Simulation summary

At the r2SCAN level, silver tetrafluoroaurate [No. 140] shows an electron Frohlich coupling of 2.79, an electron polaron binding of 76 meV, an electron polaron mass of 3.4 m_e, a hole Frohlich coupling of 3.69, a hole polaron binding of 102 meV and a hole polaron mass of 8.4 m_e.

At the r2SCAN+rVV10 and r2SCAN level, NaClO₂·3H₂O [No. 2] shows an electron Frohlich coupling of 6.32, a hole Frohlich coupling of 8.75 and a mean longitudinal polar phonon of 55 meV.

According to r2SCAN, 2H-silver indium oxide has an electron Frohlich coupling of 0.657, an electron polaron binding of 42 meV, an electron polaron mass of 0.36 m_e and a mean longitudinal polar phonon of 64 meV.

According to r2SCAN, Li₃Sr₂TaN₄ [No. 58] has an electron Frohlich coupling of 2.23, an electron polaron binding of 107 meV, an electron polaron mass of 1.2 m_e and a mean longitudinal polar phonon of 46 meV.

According to r2SCAN, K₃ZnH₅ [No. 140] has an electron Frohlich coupling of 3.37, an electron polaron binding of 200 meV, an electron polaron mass of 1.6 m_e, a hole Frohlich coupling of 5.63 and a mean longitudinal polar phonon of 57 meV.

At the r2SCAN level, bismuth orthoarsenate [No. 88] shows an electron Frohlich coupling of 2.30, an electron polaron binding of 118 meV, an electron polaron mass of 0.93 m_e, a hole Frohlich coupling of 3.19, a hole polaron binding of 166 meV and a hole polaron mass of 2.3 m_e.

At the r2SCAN level, SrAl2S4 [Cccm] shows an electron Frohlich coupling of 2.21, an electron polaron binding of 79 meV and a mean longitudinal polar phonon of 35 meV.

At the r2SCAN level, Sr₂ScInS₅ [No. 36] shows an electron Frohlich coupling of 2.04, an electron polaron binding of 68 meV, an electron polaron mass of 0.96 m_e, a hole Frohlich coupling of 2.45, a hole polaron binding of 84 meV and a hole polaron mass of 1.7 m_e.

At the r2SCAN level, Cu2ZnSiSeS3 [Cm] shows an electron Frohlich coupling of 0.326, an electron polaron binding of 12 meV, an electron polaron mass of 0.23 m_e, a hole Frohlich coupling of 0.658, a hole polaron binding of 24 meV and a hole polaron mass of 0.89 m_e.

According to r2SCAN, RbScO2 [R-3m] has an electron Frohlich coupling of 2.44, an electron polaron binding of 168 meV, an electron polaron mass of 1.1 m_e and a mean longitudinal polar phonon of 67 meV.

At the r2SCAN level, Lu₃AlO₆ [No. 36] shows an electron Frohlich coupling of 1.78, an electron polaron binding of 121 meV, an electron polaron mass of 0.58 m_e, a hole Frohlich coupling of 5.08, a hole polaron binding of 364 meV and a mean longitudinal polar phonon of 66 meV.

According to r2SCAN+rVV10 and r2SCAN, beta-copper monoiodide [No. 186] has an electron Frohlich coupling of 0.304, an electron polaron binding of 5.8 meV, an electron polaron mass of 0.19 m_e, a hole Frohlich coupling of 0.665, a hole polaron binding of 13 meV and a hole polaron mass of 1.1 m_e.